First-principles data

With HSE06 hybrid DFT, we obtain for a (110)-oriented orthorhombic Ag2GeSe2S surface [Cmc21] (outermost layer SeS, subsurface Ge, from the bulk band edges) a VBM depth below vacuum of 5.93 eV. Calculations on Ni3GaAl2 [P4/mmm] with r2SCAN meta-GGA yield a mean atomic volume of 11.8 Å^3/atom.